{"formula": "Ga2HfS4", "sg": "P3m1", "xc": "r²SCAN+rVV10", "shear modulus G [GPa]": 22, "modulus of elasticity in tension [GPa]": 55}
{"formula": "Y2O2(SeO3)", "sg": "P2_1/c", "xc": "DFT-r2SCAN", "shear modulus G [GPa]": 37, "modulus of elasticity in tension [GPa]": 95}